{"compound": "AgCuCdSnSe₄", "space_group": "I4̄", "system": "positive charge carriers (holes)", "method": "r2SCAN + SOC", "remark": "The undoped crystal's own electrons and holes change the coefficient by 10 μV/K or more up to 10¹⁹ per cm³ at 300 K, up to 10²⁰ at 600 K and up to 10²⁰ at 900 K, and the second set's often at heavier doping and lower temperature too. Those values, of which some even have their sign reversed, hang on the gap, and on giving electrons and holes the same relaxation time. r2SCAN usually makes a gap too narrow. HSE06 gives these bands a gap of 0.56 eV", "Seebeck coefficient at 300 K (doping 1e+18 per cm³) [μV/K]": -42, "Seebeck coefficient at 300 K (doping 1e+19 per cm³) [μV/K]": 202, "Seebeck coefficient at 300 K (doping 1e+20 per cm³) [μV/K]": 165, "Seebeck coefficient at 300 K (doping 1e+21 per cm³) [μV/K]": 71}